Calculated properties

compound & space group & theory & result \\
\hline
Tl2Hg2RhO6 & C2/m & r2SCAN & distance to the convex hull 67 meV per atom; cohesive energy E$_c$ 3.15 eV atom⁻¹; N(E$_F$) 0.19 per eV per atom; band-structure Sommerfeld coefficient γ$_{band}$ 5.0 mJ/(mol K²); density ρ 9.40 g/cc; formation energy with SOC -0.621 eV atom⁻¹ \\
Co$_2$AlGa$_3$ & Pn-3m & PBEsol+DMFT & Sommerfeld coefficient 13.248 mJ/(mol K²) \\